Simulation summary

1. tetragonal LaRh3P (space group I4mm): r²SCAN with the coupling to phonons Sommerfeld coefficient γ (r2SCAN, SOC-corrected where applicable) 8.08 mJ/(mol K²)
2. orthorhombic Sc4GeTe3 (space group Cmmm): Eliashberg theory (on r²SCAN's linear response, with PBEsol's spin-orbit correction) Sommerfeld coefficient γ (r2SCAN, SOC-corrected where applicable) 12.20 mJ/(mol K²), r2SCAN superconducting critical temperature from the anisotropic Eliashberg equations with any spin–orbit coupling (SOC) correction applied 0.0 K, total EPC strength 0.27, superconducting Tc within the isotropic approximation to Eliashberg theory 0.0 K, λ × mean-squared phonon energy from r2SCAN (SOC correction included, if any) 106 meV², logarithmic average phonon frequency ω_log in r2SCAN, including any spin-orbit correction 16.7 meV
3. hexagonal BaZn5 (space group P6/mmm), spin-orbit: if heavy: r²SCAN with the coupling to phonons Sommerfeld coefficient γ (r2SCAN, SOC-corrected where applicable) 9.83 mJ/(mol K²)
4. orthorhombic Lu3S4 (space group Cmmm): Eliashberg theory (on r²SCAN's linear response, with PBEsol's spin-orbit correction) Sommerfeld coefficient γ (r2SCAN, SOC-corrected where applicable) 4.29 mJ/(mol K²), r2SCAN superconducting critical temperature from the anisotropic Eliashberg equations with any spin–orbit coupling (SOC) correction applied 0.1 K, total EPC strength 0.26, r2SCAN superconducting transition temperature from isotropic Eliashberg theory including any spin-orbit correction 0.0 K, λ × mean-squared phonon energy from r2SCAN (SOC correction included, if any) 122 meV², logarithmic average phonon frequency ω_log 16.6 meV